According to r2SCAN + SOC, electrons in indium gallium fluoride (InGa2F9) in P321 has a Seebeck coefficient at 600 K (doping 1e+18 per cm³) of -500 μV/K, a Seebeck coefficient at 600 K (doping 1e+19 per cm³) of -304 μV/K and a Seebeck coefficient at 600 K (doping 1e+20 per cm³) of -129 μV/K.
According to HSE06 + SOC, holes in Pb2SiO4 in P-1 has a Seebeck coefficient at 600 K (doping 1e+18 per cm³) of 672 μV/K, a Seebeck coefficient at 600 K (doping 1e+19 per cm³) of 474 μV/K, a Seebeck coefficient at 600 K (doping 1e+20 per cm³) of 279 μV/K and a Seebeck coefficient at 600 K (doping 1e+21 per cm³) of 97 μV/K.